r2SCAN run on Os2Si3 (space group Pbcn) finished: volume of the conventional unit cell (40 atoms) = 561.2 Å³, volume per atom = 14.03 Å³
optPBE-vdW run on In2Ga2PAs3 (space group R3m) finished: conventional cell volume (hexagonal axes) = 630.3 Å³, number of atoms in the cell = 24, volume per atom = 26.26 Å³
r2SCAN run on CsAgSiCl6 (space group P2_1) finished: conventional cell volume (18 atoms) = 540.0 Å³
r2SCAN run on L21 PrCu2In finished: volume of the conventional unit cell (Z = 4) = 311.5 Å³, volume per atom = 19.47 Å³
WC run on Hg2STe (space group P3m1) finished: cell volume (4 atoms) = 120.2 Å³
HSE06 run on Ni7In2Si8O26 (space group P1) finished: volume of the conventional unit cell = 440.8 Å³, number of formula units Z = 1, volume per atom = 10.25 Å³
r²SCAN+rVV10 run on C49 TiSi2 (space group Cmcm) finished: volume of the conventional unit cell = 168.8 Å³, number of formula units Z = 4, volume per atom = 14.07 Å³
r²SCAN+rVV10 run on Cu4Ir8Te15 (space group P3m1) finished: unit cell volume (27 atoms) = 617.8 Å³, volume per atom = 22.88 Å³
r²SCAN+U run on PtCrSbO6 (space group P4_2nm) finished: cell volume (18 atoms) = 195.1 Å³, volume per atom = 10.84 Å³
MACE-MPA-0 (machine-learned potential) run on Ti5Si (space group Cmmm) finished: volume of the unit cell = 193.1 Å³, number of formula units Z = 2
PBE+U run on NaLi2NiF6 (space group P2_1/c) finished: unit cell volume (Z = 2) = 223.6 Å³, volume per atom = 11.18 Å³
PBE run on MgCdS2 (space group P3m1) finished: cell volume V = 97.96 Å³, number of formula units Z = 1, volume per atom = 24.49 Å³